Calculated properties

Q: What does r²SCAN give for Sc$_{2}$CSe in R-3m?
A: The hull distance is 7 meV/atom, the crystal binding energy relative to isolated atoms is 5.93 eV per atom, the density of states at the Fermi level is 0.05 per eV per atom, the bare electronic specific heat coefficient γ is 0.48 mJ/(mol K²) and the mass density is 4.60 g cm⁻³.

Q: What does r²SCAN give for Ta$_{2}$NbB$_{2}$ in P4/mbm?
A: The hull distance is 4 meV/atom, the crystal binding energy relative to isolated atoms is 7.67 eV per atom, the density of states at the Fermi level is 0.24 per eV per atom, the bare electronic specific heat coefficient γ is 2.85 mJ/(mol K²), the mass density is 12.57 g cm⁻³ and the formation energy with SOC is -0.727 eV per atom.

Task: estimate the r²SCAN result for TaNbAu$_{2}$ in Pmma.
Answer: hull distance 50 meV/atom, crystal binding energy relative to isolated atoms 5.43 eV per atom, density of states at the Fermi level 0.65 per eV per atom, bare electronic specific heat coefficient γ 6.12 mJ/(mol K²), mass density 15.71 g cm⁻³ and formation energy with SOC -0.141 eV per atom

Q: What does r²SCAN give for ZrNiP in P63/mmc?
A: The hull distance is 0.0 meV/atom, the crystal binding energy relative to isolated atoms is 5.83 eV per atom, the density of states at the Fermi level is 0.56 per eV per atom, the bare electronic specific heat coefficient γ is 3.96 mJ/(mol K²) and the mass density is 6.80 g cm⁻³.

Task: estimate the r²SCAN result for Ti3Co2Ag in P4/mmm.
Answer: hull distance 72 meV/atom, crystal binding energy relative to isolated atoms 4.61 eV per atom, density of states at the Fermi level 0.63 per eV per atom, bare electronic specific heat coefficient γ 8.88 mJ/(mol K²) and mass density 6.99 g cm⁻³

Task: estimate the r²SCAN result for Sc$_{2}$MgRuC in P4/mmm.
Answer: hull distance 37 meV/atom, crystal binding energy relative to isolated atoms 5.17 eV per atom, density of states at the Fermi level 0.33 per eV per atom, bare electronic specific heat coefficient γ 3.85 mJ/(mol K²) and mass density 4.52 g cm⁻³

Q: What does r²SCAN give for AuZn$_{2}$Sn$_{4}$ in R-3m?
A: The hull distance is 121 meV/atom, the crystal binding energy relative to isolated atoms is 2.74 eV per atom, the density of states at the Fermi level is 0.28 per eV per atom, the bare electronic specific heat coefficient γ is 4.62 mJ/(mol K²), the mass density is 8.11 g cm⁻³ and the formation energy with SOC is 0.033 eV per atom.

Task: estimate the r²SCAN result for Ni$_{2}$Cu$_{3}$Zn$_{2}$ in P-1.
Answer: hull distance 63 meV/atom, crystal binding energy relative to isolated atoms 3.50 eV per atom, density of states at the Fermi level 0.46 per eV per atom, bare electronic specific heat coefficient γ 7.56 mJ/(mol K²) and mass density 9.00 g cm⁻³

Q: What does r²SCAN give for Ge2Ir2Pr in P4/nmm (remark: 4f levels left out)?
A: The hull distance is 0.0 meV/atom, the density of states at the Fermi level is 0.51 per eV per atom, the bare electronic specific heat coefficient γ is 5.95 mJ/(mol K²), the mass density is 12.08 g cm⁻³ and the formation energy with SOC is -0.842 eV per atom.

Task: estimate the r²SCAN result for Nb$_{4}$CP$_{2}$ in P-62m.
Answer: hull distance 3 meV/atom, crystal binding energy relative to isolated atoms 6.65 eV per atom, density of states at the Fermi level 0.51 per eV per atom, bare electronic specific heat coefficient γ 8.47 mJ/(mol K²) and mass density 7.27 g cm⁻³

Task: estimate the r²SCAN result for MgMo$_{4}$Ir$_{5}$ in P4/mmm.
Answer: hull distance 22 meV/atom, crystal binding energy relative to isolated atoms 6.32 eV per atom, density of states at the Fermi level 0.50 per eV per atom, bare electronic specific heat coefficient γ 11.8 mJ/(mol K²), mass density 15.36 g cm⁻³ and formation energy with SOC -0.326 eV per atom

Task: estimate the r²SCAN result for Au$_{4}$Zn$_{2}$AlSn in R-3m.
Answer: hull distance 103 meV/atom, crystal binding energy relative to isolated atoms 3.08 eV per atom, density of states at the Fermi level 0.31 per eV per atom, bare electronic specific heat coefficient γ 5.84 mJ/(mol K²), mass density 12.31 g cm⁻³ and formation energy with SOC -0.154 eV per atom

Task: estimate the r²SCAN result for Zr$_{3}$Co$_{8}$Zn in R3m.
Answer: hull distance 29 meV/atom, crystal binding energy relative to isolated atoms 4.90 eV per atom, density of states at the Fermi level 1.02 per eV per atom, bare electronic specific heat coefficient γ 28.8 mJ/(mol K²) and mass density 8.33 g cm⁻³

Task: estimate the r²SCAN result for Li$_{8}$SrCd$_{4}$ in I4/mmm.
Answer: hull distance 14 meV/atom, crystal binding energy relative to isolated atoms 1.63 eV per atom, density of states at the Fermi level 0.44 per eV per atom, bare electronic specific heat coefficient γ 13.4 mJ/(mol K²) and mass density 3.48 g cm⁻³

Task: estimate the r2SCAN+rVV10 result for Ba$_{2}$GaTeS$_{5}$ in Cmc2$_{1}$.
Answer: hull distance 97 meV/atom, crystal binding energy relative to isolated atoms 4.15 eV per atom, density of states at the Fermi level 0.06 per eV per atom, bare electronic specific heat coefficient γ 1.26 mJ/(mol K²), mass density 4.42 g cm⁻³ and formation energy with SOC -1.327 eV per atom

Task: estimate the r2SCAN+rVV10 result for La2PdAgSb4 in P-4m2.
Answer: hull distance 28 meV/atom, crystal binding energy relative to isolated atoms 4.31 eV per atom, density of states at the Fermi level 0.50 per eV per atom, bare electronic specific heat coefficient γ 9.36 mJ/(mol K²), mass density 7.87 g cm⁻³ and formation energy with SOC -0.904 eV per atom

Q: What does r²SCAN give for PuRhHg in Cmcm?
A: The hull distance is 0.0 meV/atom, the crystal binding energy relative to isolated atoms is 3.58 eV per atom, the density of states at the Fermi level is 1.22 per eV per atom, the bare electronic specific heat coefficient γ is 8.64 mJ/(mol K²), the mass density is 13.89 g cm⁻³ and the formation energy with SOC is -0.566 eV per atom.

Q: What does r²SCAN give for La$_{2}$MnCo$_{2}$ in Immm?
A: The hull distance is 185 meV/atom, the crystal binding energy relative to isolated atoms is 4.04 eV per atom, the density of states at the Fermi level is 0.80 per eV per atom, the bare electronic specific heat coefficient γ is 9.45 mJ/(mol K²) and the mass density is 7.25 g cm⁻³.

Q: What does r²SCAN give for Ta$_{4}$WMo in P4/mmm?
A: The hull distance is 3 meV/atom, the crystal binding energy relative to isolated atoms is 7.69 eV per atom, the density of states at the Fermi level is 0.90 per eV per atom, the bare electronic specific heat coefficient γ is 12.72 mJ/(mol K²), the mass density is 16.17 g cm⁻³ and the formation energy with SOC is -0.121 eV per atom.

Q: What does r²SCAN give for Ag$_{5}$Au$_{6}$Zn in Cmmm?
A: The hull distance is 12 meV/atom, the crystal binding energy relative to isolated atoms is 3.12 eV per atom, the density of states at the Fermi level is 0.28 per eV per atom, the bare electronic specific heat coefficient γ is 7.8 mJ/(mol K²), the mass density is 14.46 g cm⁻³ and the formation energy with SOC is -0.094 eV per atom.

Q: What does r²SCAN give for Sc$_{5}$IrPt$_{2}$ in Pbam?
A: The hull distance is 43 meV/atom, the crystal binding energy relative to isolated atoms is 5.85 eV per atom, the density of states at the Fermi level is 0.65 per eV per atom, the bare electronic specific heat coefficient γ is 12.32 mJ/(mol K²), the mass density is 8.65 g cm⁻³ and the formation energy with SOC is -1.012 eV per atom.

Task: estimate the r²SCAN result for Ag$_{3}$Zn$_{2}$Al in Cmmm.
Answer: hull distance 23 meV/atom, crystal binding energy relative to isolated atoms 2.55 eV per atom, density of states at the Fermi level 0.20 per eV per atom, bare electronic specific heat coefficient γ 2.82 mJ/(mol K²) and mass density 8.50 g cm⁻³

Task: estimate the r²SCAN result for Ta$_{3}$V$_{3}$Sb$_{2}$ in R32.
Answer: hull distance 25 meV/atom, crystal binding energy relative to isolated atoms 5.57 eV per atom, density of states at the Fermi level 0.39 per eV per atom, bare electronic specific heat coefficient γ 7.44 mJ/(mol K²), mass density 11.73 g cm⁻³ and formation energy with SOC -0.197 eV per atom

Task: estimate the r²SCAN result for FeCo$_{7}$ in Cmmm.
Answer: hull distance 44 meV/atom, crystal binding energy relative to isolated atoms 4.73 eV per atom, density of states at the Fermi level 0.56 per eV per atom, bare electronic specific heat coefficient γ 10.48 mJ/(mol K²) and mass density 8.88 g cm⁻³